Calculated properties

- La2CF2 (No. 164): PET-MAD-S 1.6 (machine-learned potential) cell volume 90.34 Å³, number of atoms in the cell 5, volume per atom 18.07 Å³
- Au8Ba2Bi3As (No. 6): DFT-PBEsol unit cell volume (Z = 1) 335.1 Å³
- NbWSSe3 (No. 156): PBE+D3(BJ) unit cell volume (6 atoms) 118.8 Å³
- W2Si (No. 140): DFT-HSE06 volume of the conventional unit cell (Z = 4) 171.8 Å³, volume per atom 14.32 Å³
- Hf4Ge2N3 (No. 164): DFT-r2SCAN unit cell volume (9 atoms) 128.0 Å³, volume per atom 14.22 Å³
- NaCl-type zinc selenide: DFT-PBEsol cell volume 146.7 Å³, number of formula units Z 4
- CsRb2TcO4 (I-4): DFT (LDA) (remark: doubtful: it relaxed to a cell whose proportions differ from the given one's by over 8%) unit cell volume (Z = 2) 326.5 Å³
- TaW (No. 65): EAM (force field) unit-cell volume 67.06 Å³, number of atoms in the cell 4
- LaAg2In2 (I4/mmm): DFT-r2SCAN volume of the unit cell (Z = 2) 244.3 Å³
- Fr2PBr5 (I4mm): DFT-HSE06 unit cell volume 681.6 Å³, number of atoms in the cell 16
- Zr2CrB2 (P4/mbm): DFT-r2SCAN volume of the unit cell 133.3 Å³, number of formula units Z 2
- VRhIr2 (No. 63): DFT-r2SCAN volume of the conventional unit cell 218.4 Å³, number of formula units Z 4, volume per atom 13.65 Å³
- Ca3Ag3As2P (No. 189): MACE-MPA-0+D3(BJ) (machine-learned potential) unit-cell volume 182.6 Å³, number of atoms in the cell 9, volume per atom 20.29 Å³
- ZrI3 (Pmmn): RPBE (remark: it relaxed far from the starting structure) cell volume V (16 atoms) 977.8 Å³
- Mn6FePtN2 (P4/mmm): PET-OMat-S (machine-learned potential) unit-cell volume (Z = 1) 115.2 Å³
- CsNaSn2Br6 (No. 146): r²SCAN+rVV10 cell volume (hexagonal axes) 1095 Å³, number of atoms in the cell 30
- CaVO3F (No. 12): DFT-r2SCAN volume of the unit cell 338.4 Å³, number of atoms in the cell 24
- CaPtH4 (Immm): DFT-r2SCAN conventional cell volume 129.9 Å³, number of formula units Z 2
- Sr2Cu2NiO2Se2 (I4/mmm): MACE-MPA-0 (machine-learned potential) (remark: doubtful: it relaxed to a cell whose proportions differ from the given one's by over 8%) cell volume V 303.4 Å³, number of formula units Z 2, volume per atom 16.86 Å³
- IrAsTe (No. 198): PET-MAD-S 1.6 (machine-learned potential) unit cell volume (Z = 4) 239.6 Å³, volume per atom 19.97 Å³
- ZrAuIn2 (No. 123): rev-vdW-DF2 unit cell volume (Z = 1) 83.16 Å³
- SiGe7 (P-43m): DFT-PBEsol unit-cell volume (8 atoms) 180.5 Å³, volume per atom 22.57 Å³
- W2S3Se (No. 44): DFT-PBEsol unit-cell volume 440.0 Å³, number of formula units Z 4
- Hg2Zn5S7 (No. 119): DFT-HSE06 cell volume 603.3 Å³, number of atoms in the cell 28